Reported measurements

Researchers measured Mn3Al2Si3O12 (garnet, Ia-3d, Z = 8) and found that its conventional cell volume is 1577 Å³, or 9.86 Å³ per atom.